First-principles data

At the QSGW with the vertex level, LiClO3 (space group P1) shows a band gap by QSGW with the vertex of 7.89 eV and a least direct gap by QSGW with the vertex of 8.07 eV.